Simulation summary

According to DFT-LDA, Pt_{Au} in hexagonal Al3Au2Y3 (space group P-62m) (doped with 16.7% platinum) has a density of states within about 0.4 eV of the Fermi energy of 0.647 states/eV per atom.